Simulation summary

## BaSrHgSb2 in No. 36
r²SCAN+rVV10 results
C44: 14.0 GPa
C55: 24.6 GPa
C66: 34.9 GPa

## Sc2Zr in C2/c
r2SCAN results
C44: 34.1 GPa
C55: 34.3 GPa
C66: 38.4 GPa
C15: 1.6 GPa
C25: -0.8 GPa
C35: 2.6 GPa

## C3H5BrCuN3S in No. 14
r²SCAN+rVV10 results
C11: 23.0 GPa
C12: 16.8 GPa
C13: 10.2 GPa
C22: 18.7 GPa
C23: 8.0 GPa
C33: 40.8 GPa

## Ag3CrF7 in No. 8
r²SCAN+U results
C11: 78.9 GPa
C12: 59.9 GPa
C13: 48.4 GPa
C22: 87.7 GPa
C23: 49.4 GPa
C33: 74.3 GPa

## C2H3N3O4SZn in No. 2
r²SCAN+rVV10 results
C11: 50.4 GPa
C12: 27.6 GPa
C13: 22.8 GPa
C22: 43.8 GPa
C23: 25.2 GPa
C33: 49.6 GPa

## NbCrPt6 in No. 123
r2SCAN results
C11: 346 GPa
C12: 199 GPa
C13: 198 GPa
C33: 346 GPa
C44: 128 GPa
C66: 135 GPa

## Y2RhIrGe2 in Pmc21
r2SCAN results
C11: 231 GPa
C12: 121 GPa
C13: 69.6 GPa
C22: 196 GPa
C23: 98.0 GPa
C33: 218 GPa

## C26H22N4O2 in No. 2
r²SCAN+rVV10 results
C11: 31.1 GPa
C12: 14.6 GPa
C13: 11.6 GPa
C22: 14.0 GPa
C23: 8.5 GPa
C33: 24.2 GPa

## CaBiFeO5 in P21/c
r²SCAN+U results
C44: 41.0 GPa
C55: 35.0 GPa
C66: 25.3 GPa
C15: 5.2 GPa
C25: -9.0 GPa
C35: -13.8 GPa

## Sc3MgNi4 in No. 166
r2SCAN results
C11: 180 GPa
C12: 79.0 GPa
C13: 74.5 GPa
C33: 184 GPa
C44: 41.8 GPa
C14: -7.2 GPa

## LaCo3Cu2 in No. 191
r2SCAN results
C11: 190 GPa
C12: 98.5 GPa
C13: 67.9 GPa
C33: 188 GPa
C44: 44.6 GPa

## Ba5MnN5 in No. 12
r2SCAN results
C44: 7.8 GPa
C55: 17.8 GPa
C66: 28.9 GPa
C15: -0.2 GPa
C25: -2.2 GPa
C35: 5.4 GPa

## LaY2Ir2PtZn3 in No. 38
r2SCAN results
C44: 34.9 GPa
C55: 54.4 GPa
C66: 46.3 GPa

## Sr4TeS3 in R-3m
r²SCAN+rVV10 results
C11: 88.8 GPa
C12: 24.8 GPa
C13: 33.0 GPa
C33: 80.8 GPa
C44: 41.0 GPa
C14: -11.1 GPa

## K2CaV2O7 in No. 2
r2SCAN results
C44: 21.8 GPa
C55: 28.0 GPa
C66: 19.6 GPa
C14: -1.6 GPa
C15: -4.7 GPa
C16: -9.5 GPa

## HfFeAl in No. 74
r2SCAN results
C44: 102 GPa
C55: 92.8 GPa
C66: 88.1 GPa

## CaCu2F8 in No. 97
r2SCAN results
C11: 42.4 GPa
C12: 39.8 GPa
C13: 27.4 GPa
C33: 82.3 GPa
C44: 2.4 GPa
C66: 25.9 GPa

## DyNiGe3 in No. 65
r2SCAN results
C11: 197 GPa
C12: 69.1 GPa
C13: 49.7 GPa
C22: 264 GPa
C23: 52.5 GPa
C33: 187 GPa

## CsY5S8 in No. 12
r²SCAN+rVV10 results
C11: 82.3 GPa
C12: 30.0 GPa
C13: 29.0 GPa
C22: 108 GPa
C23: 23.0 GPa
C33: 68.6 GPa

## Sc3Cu8In in No. 156
r2SCAN results
C11: 189 GPa
C12: 89.3 GPa
C13: 81.1 GPa
C33: 198 GPa
C44: 43.5 GPa
C14: 2.5 GPa

## C10H18CoN2O8 in No. 14
r²SCAN+rVV10 results
C44: 9.4 GPa
C55: 12.9 GPa
C66: 9.3 GPa
C15: -1.6 GPa
C25: -2.5 GPa
C35: -13.1 GPa

## Ca3PtN in Pnma
r2SCAN results
C44: 30.1 GPa
C55: 34.6 GPa
C66: 31.5 GPa

## AgScF4 in No. 14
r2SCAN results
C46: -13.0 GPa

## Ca2AlCrO5 in Ima2
r²SCAN+U and HSE06 results
C11: 251 GPa
C12: 109 GPa
C13: 73.3 GPa
C22: 276 GPa
C23: 96.9 GPa
C33: 261 GPa